Computed values

We ran PBEsol on trigonal AgNaBr2 in P3m1, trigonal and found that its unit cell volume is 293.0 Å³, its number of formula units Z is 3 and its volume per atom is 24.42 Å³.
When Cs2AgBiCl6 in I4/m is calculated with PBEsol, the cell volume V is 607.9 Å³ and the number of atoms in the cell is 20.
We ran PBE+D3 on hexagonal Lu2O3 and found that its volume of the conventional unit cell (Z = 1) is 64.31 Å³.
We ran PET-OMat-S+D3(BJ) (machine-learned potential) on rhombohedral CuRb4CsSb2 in R-3m, rhombohedral and found that its volume of the unit cell (hexagonal axes) is 947.5 Å³ and its number of formula units Z is 3.
We ran r²SCAN on Rb2B4N4S in P63/mmc and found that its volume of the conventional unit cell (22 atoms) is 412.5 Å³.
When rhombohedral Tl2SrO2 in R-3m, rhombohedral is calculated with r2SCAN+rVV10, the cell volume (hexagonal axes, 15 atoms) is 309.0 Å³.
We ran r²SCAN on Sr3Tm2Si5 in P21/m and found that its cell volume V (Z = 8) is 1956 Å³.
When Ta3Ru5B2 in P4/mbm is calculated with PBE, the unit cell volume is 268.4 Å³ and the number of formula units Z is 2.
We ran PBEsol+SOC on tetragonal Ta2YSi2C in P4/mmm, tetragonal and found that its unit-cell volume is 98.98 Å³ and its number of formula units Z is 1.
We ran r2SCAN+rVV10 on cubic Cu4PdSb in F-43m, cubic and found that its conventional cell volume (Z = 4) is 327.7 Å³.
We ran PET-OMat-S (machine-learned potential) on rhombohedral Al10MoNb in R-3, rhombohedral and found that its unit-cell volume (hexagonal axes) is 570.3 Å³ and its number of atoms in the cell is 36.
We ran r2SCAN-L on ScPt3Ge in P4mm and found that its volume of the conventional unit cell (Z = 1) is 92.79 Å³ and its volume per atom is 18.56 Å³.
We ran r2SCAN-L on tetragonal NbAs in I41md, tetragonal and found that its volume of the unit cell (8 atoms) is 142.0 Å³.
We ran r²SCAN on orthorhombic YTlF6 in Amm2, orthorhombic and found that its unit cell volume (16 atoms) is 190.9 Å³.
When orthorhombic CuTl2KO2 in Pnnm, orthorhombic is calculated with r2SCAN+rVV10, the cell volume V (Z = 2) is 262.7 Å³.
We ran PBE on rhombohedral InAgO3 in R3m, rhombohedral and found that its cell volume V (hexagonal axes) is 205.7 Å³ and its number of formula units Z is 3.
We ran r2SCAN+rVV10 on tetragonal MnZnCu2Te4 in I-42m, tetragonal and found that its unit-cell volume is 427.7 Å³, its number of formula units Z is 2 and its volume per atom is 26.73 Å³.
We ran PBEsol on hexagonal AlBa2 in P-62m, hexagonal and found that its conventional cell volume is 364.7 Å³, its number of formula units Z is 3 and its volume per atom is 40.52 Å³.
We ran PBEsol on In3GaAs4 in Amm2 and found that its unit cell volume (16 atoms) is 452.4 Å³ and its volume per atom is 28.28 Å³.
When CsBaBr3 in Pnma is calculated with r²SCAN, the unit cell volume (20 atoms) is 836.0 Å³.
We ran r2SCAN+D3(BJ) on triclinic C28H12F4N4O2S2 in P-1, triclinic and found that its conventional cell volume (Z = 1) is 569.4 Å³.
When In2Se2S in I41md is calculated with r2SCAN+rVV10, the unit cell volume is 658.2 Å³ and the number of formula units Z is 4.
We ran MACE-MPA-0 (machine-learned potential) on B2 ScMg and found that its volume of the conventional unit cell is 46.42 Å³ and its number of atoms in the cell is 2.
When triclinic C14H9ClN4O5S in P-1, triclinic is calculated with r2SCAN+rVV10, the conventional cell volume (68 atoms) is 726.9 Å³.
We ran r2SCAN+D3(BJ) on monoclinic Ta3Li2N5 in C2/m, monoclinic and found that its unit-cell volume is 392.2 Å³ and its number of atoms in the cell is 40.
When trigonal NiPbLiF6 in P-31c, trigonal is calculated with PBE+U, the unit cell volume is 235.4 Å³ and the number of formula units Z is 2.
We ran rVV10 on trigonal Sn2ScSbSe5 in P3m1, trigonal and found that its cell volume V (9 atoms) is 246.0 Å³ and its volume per atom is 27.33 Å³.
We ran r²SCAN on monoclinic Au3Mg4Ge in C2/m, monoclinic and found that its unit-cell volume (Z = 2) is 283.1 Å³ and its volume per atom is 17.70 Å³.
We ran PET-OMat-S (machine-learned potential) on trigonal TaTiCrN3 in P3m1, trigonal and found that its cell volume is 116.5 Å³ and its number of atoms in the cell is 12.
When Cd2Fe3RhO8 in R-3m is calculated with r2SCAN+U, the unit-cell volume (hexagonal axes) is 501.5 Å³ and the number of formula units Z is 3.
When monoclinic BiAlMg10 in C2, monoclinic is calculated with PBE+D3(BJ), the cell volume V (24 atoms) is 522.1 Å³.
We ran SCAN+rVV10 on SrCaNBr in R-3m and found that its cell volume (hexagonal axes, 24 atoms) is 530.7 Å³.